* PtRu (Pmma, #51): DFT-PBEsol cell volume 56.76 Å³, number of atoms in the cell 4
* CsNbMo2S6 (Pmm2): r2SCAN+rVV10 unit cell volume (80 atoms) 1938 Å³, volume per atom 24.23 Å³
* Co5Ga (C2/m): hybrid DFT (HSE06) volume of the unit cell 145.4 Å³, number of formula units Z 2, volume per atom 12.11 Å³
* Hg₄SSe₂Te (R3m, #160): AM05 unit cell volume (hexagonal axes) 714.9 Å³, number of formula units Z 3
* Sr2Ge3O8 (C2/m): r2SCAN0 volume of the unit cell 321.4 Å³, number of formula units Z 2, volume per atom 12.36 Å³
* ordered Ta₀.₆Nb₀.₄Ir₃ (R-3m, #166): DFT (r2SCAN) unit cell volume (hexagonal axes) 889.2 Å³, number of atoms in the cell 60
* BaGe₃S₉Sr₂ (P-1, #2): r2SCAN+rVV10 conventional cell volume 773.4 Å³, number of formula units Z 2, volume per atom 25.78 Å³
* Pb₅RuSn₃ (Amm2, #38): vdW-DF2 unit cell volume (18 atoms) 578.0 Å³